Calculated properties

[r²SCAN] F7GeLa [P21/c, monoclinic]: mean Bader atomic volume of lanthanum = 17.8 Å³, mean Bader atomic volume of germanium = 5.4 Å³, mean Bader atomic volume of fluorine = 14.9 Å³
[r²SCAN] Y12Ni6Ga [Im-3]: net magnetic moment μ = 0.09 μ_B/atom
[r²SCAN] FeNi3Ti8 [P4/mmm, tetragonal]: abs. cross section per particle volume (small sphere in water, 400–700 nm) = 13 μm²/μm³, abs. cross section per particle volume (small sphere in water, 700–1350 nm) = 4.3 μm²/μm³
[r²SCAN] Ba5NPd [C2/c, monoclinic]: principal EFG component V_zz at the N site = 0.60 ×10²¹ V/m², (V_xx − V_yy)/V_zz at the N site = 0.64, magnitude of e²qQ/h at the N site = 0.294 MHz, N NQR frequency ν_NQR (highest line) = 0.267 MHz
[r²SCAN] CuPt5Zn6 [P2/m, monoclinic]: mean Bader atomic volume of platinum = 18.5 Å³, mean Bader atomic volume of copper = 12.2 Å³, mean Bader atomic volume of zinc = 10.5 Å³
[r²SCAN] Mg3N4SrTi [Cm, monoclinic], temperature: 600 K: lattice contribution to the thermal conductivity along a within one grain of size 100 nm = 2.9 W m-1 K-1, intragrain lattice thermal conductivity along b for a grain size of 100 nm = 5.2 W m-1 K-1, intragrain lattice thermal conductivity along c for a grain size of 100 nm = 2.6 W m-1 K-1
[SCAN] ScSe2Zn [R-3m, rhombohedral]: ΔH_f = -1.10 eV per atom
[r²SCAN with HSE06 band edges] scheelite O4SrW, Nd at the Sr position (remark: further charges may be stable; 4f levels left out): charge-state transition level (1+/0) referenced to the VBM = 4.65 eV, charge-state transition level (1+/0) under the CBM = 1.39 eV